tetragonal AuBa$_2$Ge$_3$Pd$_4$ [P$\bar{4}$m2, #115]; DFT-r2SCAN; colour parameter L*: 77; CIELAB red-green coordinate a*: -1; b* coordinate in CIELAB colour space: 16; C* (CIELAB color): 16
LuNiGa4 [Cmcm]; DFT-r2SCAN; colour parameter L*: 83; CIELAB red-green coordinate a*: 0.00; b* coordinate in CIELAB colour space: 1; C* (CIELAB color): 1
YAuIn5 [P4/mmm]; DFT-r2SCAN; colour parameter L*: 86; CIELAB red-green coordinate a*: -1; b* coordinate in CIELAB colour space: 4; C* (CIELAB color): 4
Ca4Ag3Sn [R-3m]; DFT-r2SCAN; colour parameter L*: 79; CIELAB red-green coordinate a*: 5; b* coordinate in CIELAB colour space: 19; C* (CIELAB color): 20
orthorhombic LaNi$_5$P$_2$ [Immm, #71]; DFT-r2SCAN; colour parameter L*: 74; CIELAB red-green coordinate a*: 1; b* coordinate in CIELAB colour space: 8; C* (CIELAB color): 8
trigonal C$_2$ScTe$_2$Y$_3$ [P3m1, #156]; DFT-r2SCAN; colour parameter L*: 68; CIELAB red-green coordinate a*: -5; b* coordinate in CIELAB colour space: 13; C* (CIELAB color): 14
orthorhombic NiSiSr [Pnma, #62]; DFT-r2SCAN; colour parameter L*: 72; CIELAB red-green coordinate a*: -1; b* coordinate in CIELAB colour space: 7; C* (CIELAB color): 7
orthorhombic Al$_3$La [Cmcm, #63]; DFT-r2SCAN; colour parameter L*: 82; CIELAB red-green coordinate a*: 0.00; b* coordinate in CIELAB colour space: 1; C* (CIELAB color): 1
orthorhombic BaBiPtSb [Cmcm, #63]; r2SCAN+rVV10; colour parameter L*: 73; CIELAB red-green coordinate a*: 2; b* coordinate in CIELAB colour space: 5; C* (CIELAB color): 5
Y2N [R-3m]; r2SCAN+rVV10; colour parameter L*: 68; CIELAB red-green coordinate a*: 1; b* coordinate in CIELAB colour space: 22; C* (CIELAB color): 22
cubic CuNiRhSn [F$\bar{4}$3m, #216]; DFT-r2SCAN; colour parameter L*: 76; CIELAB red-green coordinate a*: -3; b* coordinate in CIELAB colour space: 4; C* (CIELAB color): 5
trigonal C$_2$SSc$_6$ [P$\bar{3}$1m, #162]; DFT-r2SCAN; colour parameter L*: 61; CIELAB red-green coordinate a*: 4; b* coordinate in CIELAB colour space: 0.00; C* (CIELAB color): 4
hexagonal GeLiZn [P$\bar{6}$m2, #187]; DFT-r2SCAN; colour parameter L*: 76; CIELAB red-green coordinate a*: 1; b* coordinate in CIELAB colour space: -4; C* (CIELAB color): 4
tetragonal GeLaMgSi [I4$_1$/amd, #141]; DFT-r2SCAN; colour parameter L*: 76; CIELAB red-green coordinate a*: 1; b* coordinate in CIELAB colour space: 0.00; C* (CIELAB color): 1
orthorhombic Cu$_6$ScY$_5$ [Immm, #71]; DFT-r2SCAN; colour parameter L*: 70; CIELAB red-green coordinate a*: 0.00; b* coordinate in CIELAB colour space: 9; C* (CIELAB color): 9
Ti6IrPt [Pm-3]; DFT-r2SCAN; colour parameter L*: 83; CIELAB red-green coordinate a*: -2; b* coordinate in CIELAB colour space: 11; C* (CIELAB color): 11
tetragonal As$_4$Ir$_3$PdSr$_2$ [P$\bar{4}$m2, #115]; DFT-r2SCAN; colour parameter L*: 71; CIELAB red-green coordinate a*: 7; b* coordinate in CIELAB colour space: 5; C* (CIELAB color): 9
tetragonal Ca$_2$Ge$_3$Ni$_4$P [P4mm, #99]; DFT-r2SCAN; colour parameter L*: 67; CIELAB red-green coordinate a*: 2; b* coordinate in CIELAB colour space: -7; C* (CIELAB color): 7
rhombohedral MgS$_2$Sc [R$\bar{3}$m, #166]; DFT-r2SCAN; colour parameter L*: 39; CIELAB red-green coordinate a*: 11; b* coordinate in CIELAB colour space: -8; C* (CIELAB color): 14
Hf3Pd2Si3 [Cmcm]; DFT-r2SCAN; colour parameter L*: 75; CIELAB red-green coordinate a*: 3; b* coordinate in CIELAB colour space: 1; C* (CIELAB color): 3
tetragonal CuPt$_3$Sb$_4$Sr$_2$ [P$\bar{4}$m2, #115]; DFT-r2SCAN; colour parameter L*: 69; CIELAB red-green coordinate a*: 8; b* coordinate in CIELAB colour space: 1; C* (CIELAB color): 8
Ti4C2AsTe [P-6m2]; DFT-r2SCAN; colour parameter L*: 72; CIELAB red-green coordinate a*: 0.00; b* coordinate in CIELAB colour space: 2; C* (CIELAB color): 2
Tb2Au2Sn [P4/mbm]; DFT-r2SCAN; colour parameter L*: 82; CIELAB red-green coordinate a*: 0.00; b* coordinate in CIELAB colour space: 5; C* (CIELAB color): 5
tetragonal Ni$_9$ScZn$_2$ [P4/mmm, #123]; DFT-r2SCAN; colour parameter L*: 84; CIELAB red-green coordinate a*: 1; b* coordinate in CIELAB colour space: 8; C* (CIELAB color): 8